DFT-r2SCAN predicts that Co$_{6}$FeGe in P-6m2 has an interband ε2 (0.5 eV) of 94, an interband ε2 (0.75 eV) of 66, an interband ε2 (1 eV) of 50, an interband ε2 (1.25 eV) of 37, an interband ε2 (1.5 eV) of 34 and an interband ε2 (2 eV) of 26. r²SCAN+rVV10 predicts that Y6AsP2Te3 in C2/m has an interband ε2 (3 eV) of 6.9 and an interband ε2 (5 eV) of 10. DFT-r2SCAN gives La$_{2}$Pd$_{4}$PtSn$_{3}$ in P-4m2 an interband ε2 (0.5 eV) of 62, an interband ε2 (0.75 eV) of 46, an interband ε2 (1 eV) of 28, an interband ε2 (1.25 eV) of 19, an interband ε2 (1.5 eV) of 16 and an interband ε2 (2 eV) of 13. r²SCAN+U gives AlCa$_{2}$MnO$_{5}$ in Ima2 an interband ε2 (3 eV) of 0.51 and an interband ε2 (5 eV) of 1.3. DFT-r2SCAN predicts that La2Pd5Cu2 in P4/mmm has an interband ε2 (0.5 eV) of 40, an interband ε2 (0.75 eV) of 36, an interband ε2 (1 eV) of 24, an interband ε2 (1.25 eV) of 23, an interband ε2 (1.5 eV) of 19 and an interband ε2 (2 eV) of 19. r²SCAN+rVV10 gives As$_{3}$La$_{6}$S$_{2}$Se in C2/m an interband ε2 (0.5 eV) of 3.2, an interband ε2 (0.75 eV) of 0.86, an interband ε2 (1 eV) of 0.39, an interband ε2 (1.25 eV) of 0.26, an interband ε2 (1.5 eV) of 0.26 and an interband ε2 (2 eV) of 1.2. DFT-r2SCAN gives CrGe$_{3}$Pr in P6$_{3}$/mmc an interband ε2 (0.5 eV) of 38, an interband ε2 (0.75 eV) of 27, an interband ε2 (1 eV) of 25, an interband ε2 (1.25 eV) of 23, an interband ε2 (1.5 eV) of 27 and an interband ε2 (2 eV) of 27. DFT-r2SCAN gives GeMgZn in Pnma an interband ε2 (0.5 eV) of 9.9, an interband ε2 (0.75 eV) of 6.1, an interband ε2 (1 eV) of 5.9, an interband ε2 (1.25 eV) of 7.1, an interband ε2 (1.5 eV) of 12 and an interband ε2 (2 eV) of 31. DFT-r2SCAN predicts that Co$_{3}$Fe$_{3}$Ge$_{2}$ in Pmmm has an interband ε2 (3 eV) of 14 and an interband ε2 (5 eV) of 8.9. DFT-r2SCAN predicts that Ca$_{3}$Ga$_{2}$Zn$_{3}$ in Cmcm has an interband ε2 (0.5 eV) of 62, an interband ε2 (0.75 eV) of 42, an interband ε2 (1 eV) of 31, an interband ε2 (1.25 eV) of 26, an interband ε2 (1.5 eV) of 24 and an interband ε2 (2 eV) of 17. DFT-r2SCAN predicts that CGaZr$_{2}$ MAX phase has an interband ε2 (3 eV) of 12 and an interband ε2 (5 eV) of 10. DFT-r2SCAN predicts that LaIr5Si2 in Immm has an interband ε2 (3 eV) of 14 and an interband ε2 (5 eV) of 8.0. DFT-r2SCAN predicts that Mg$_{3}$Rh$_{4}$Sn in R-3m has an interband ε2 (3 eV) of 9.2 and an interband ε2 (5 eV) of 8.0. r²SCAN+rVV10 predicts that K$_{3}$Po$_{2}$S in P-62m has an interband ε2 (0.5 eV) of 0.69, an interband ε2 (0.75 eV) of 0.06, an interband ε2 (1 eV) of 0.04, an interband ε2 (1.25 eV) of 0.16, an interband ε2 (1.5 eV) of 0.25 and an interband ε2 (2 eV) of 0.11. DFT-r2SCAN gives AsNi$_{6}$Sb in P4/mmm an interband ε2 (3 eV) of 10 and an interband ε2 (5 eV) of 8.0. DFT-r2SCAN gives Ir2Al2Si in P-3m1 an interband ε2 (3 eV) of 12 and an interband ε2 (5 eV) of 12. DFT-r2SCAN gives Ag$_{2}$Ga$_{2}$Y$_{5}$ in Cmce an interband ε2 (0.5 eV) of 57, an interband ε2 (0.75 eV) of 43, an interband ε2 (1 eV) of 37, an interband ε2 (1.25 eV) of 32, an interband ε2 (1.5 eV) of 21 and an interband ε2 (2 eV) of 13. r²SCAN+rVV10 predicts that Y6Sb2Te3Se in C2/m has an interband ε2 (3 eV) of 6.7 and an interband ε2 (5 eV) of 9.4. DFT-r2SCAN predicts that HfIn$_{2}$Ti in P4/mmm has an interband ε2 (0.5 eV) of 60, an interband ε2 (0.75 eV) of 30, an interband ε2 (1 eV) of 27, an interband ε2 (1.25 eV) of 23, an interband ε2 (1.5 eV) of 26 and an interband ε2 (2 eV) of 18. DFT-r2SCAN gives AuIr$_{5}$Zn$_{6}$ in Immm an interband ε2 (0.5 eV) of 87, an interband ε2 (0.75 eV) of 32, an interband ε2 (1 eV) of 20, an interband ε2 (1.25 eV) of 16, an interband ε2 (1.5 eV) of 14 and an interband ε2 (2 eV) of 18. DFT-r2SCAN predicts that AlCCo$_{2}$Fe in P4/mmm has an interband ε2 (0.5 eV) of 32, an interband ε2 (0.75 eV) of 29, an interband ε2 (1 eV) of 30, an interband ε2 (1.25 eV) of 29, an interband ε2 (1.5 eV) of 27 and an interband ε2 (2 eV) of 17. DFT-r2SCAN predicts that CoGa$_{3}$Sc$_{3}$Sn$_{2}$ in P-62m has an interband ε2 (0.5 eV) of 13, an interband ε2 (0.75 eV) of 10, an interband ε2 (1 eV) of 15, an interband ε2 (1.25 eV) of 21, an interband ε2 (1.5 eV) of 31 and an interband ε2 (2 eV) of 22. DFT-r2SCAN predicts that LaMnSi in P4/nmm has an interband ε2 (3 eV) of 13 and an interband ε2 (5 eV) of 8.5. DFT-r2SCAN gives Ga$_{2}$Pd$_{9}$Sb in P4/mmm an interband ε2 (3 eV) of 14 and an interband ε2 (5 eV) of 5.5.